First-principles data

VBr2 homobilayer by r2SCAN+rVV10 (remark: this method failed a lab check: normal stiffness) → normal stiffness 42.2 GPa/nm
ZnC4H2O4(H2O)2 homobilayer by r2SCAN+rVV10 (remark: this method failed a lab check: normal stiffness) → normal stiffness 115 GPa/nm
bilayer Bi2Se2S by r2SCAN+rVV10 → normal stiffness 39.8 GPa/nm, tangential stiffness 16.6 GPa/nm, vertical separation Δz from the lower layer's top atom to the upper layer's bottom atom 2.86 Å
PbBi2Se4 homobilayer by r2SCAN+rVV10 → normal stiffness 35.1 GPa/nm, tangential stiffness 17.7 GPa/nm, vertical separation Δz from the lower layer's top atom to the upper layer's bottom atom 2.775 Å
bilayer Li2TeO3 by r2SCAN+rVV10 (remark: this method failed a lab check: normal stiffness) → normal stiffness 48.5 GPa/nm
GeP2S6 homobilayer by r2SCAN+rVV10 → normal stiffness 56.4 GPa/nm, tangential stiffness 12.5 GPa/nm, vertical separation Δz from the lower layer's top atom to the upper layer's bottom atom 3.210 Å